Calculated properties

| formula | space group | functional | result |
|---|---|---|---|
| Bi | P6_3/mmc, hexagonal | PET-MAD-S 1.6 (machine-learned potential) | conventional cell volume 62.48 Å³; number of atoms in the cell 2 |
| Al3Ni12Mg | P4/mmm, tetragonal | r2SCAN meta-GGA | conventional cell volume 178.4 Å³; number of atoms in the cell 16 |
| Zn2SnSiP4 | I-4 | DFT (PBEsol) | conventional cell volume (16 atoms) 326.9 Å³ |
| FeAu2Cu | P4/mmm | DFT (PBEsol) | conventional cell volume 57.29 Å³; number of formula units Z 1; volume per atom 14.32 Å³ |
| PdLiIn2 | Fm-3m | HSE12s | conventional cell volume 280.6 Å³; number of formula units Z 4 |
| Sn2GeSi9 | P3m1 | SevenNet-l3i5 (machine-learned potential) | conventional cell volume (Z = 1) 276.2 Å³ |
| Pb5S3Se2 | R-3m, rhombohedral | PET-OMat-S (machine-learned potential) | conventional cell volume (hexagonal axes) 846.5 Å³; number of formula units Z 3 |
| CrCuIn2S4 | Amm2, orthorhombic | DFT-LDA | conventional cell volume (16 atoms) 343.4 Å³ |
| V2GaN | R-3m | r2SCAN+D3(BJ)-ATM | conventional cell volume (hexagonal axes) 139.4 Å³; number of atoms in the cell 12 |
| CuCrSnTe4 | Imma | r2SCAN meta-GGA | conventional cell volume 778.7 Å³; number of formula units Z 4; volume per atom 27.81 Å³ |
| Hf3ZrN4 | Cmmm | DFT (PBEsol) | conventional cell volume 184.1 Å³; number of atoms in the cell 16; volume per atom 11.51 Å³ |
| Ta2Te5Se3 | Pm, monoclinic | r2SCAN meta-GGA | conventional cell volume 275.4 Å³; number of formula units Z 1; volume per atom 27.54 Å³ |
| PdS2O7 | P2_1/c, monoclinic | r2SCAN meta-GGA | conventional cell volume (40 atoms) 528.0 Å³ |
| TaW3Si8 | C2/m | PET-OMat-S (machine-learned potential) | conventional cell volume 334.5 Å³; number of atoms in the cell 24 |
| Cd4TeO7 | F-43m, cubic | AM05 | conventional cell volume 804.8 Å³; number of formula units Z 4 |
| TiNbCN | I-4m2, tetragonal | DFT (PBEsol) | conventional cell volume 163.8 Å³; number of atoms in the cell 16 |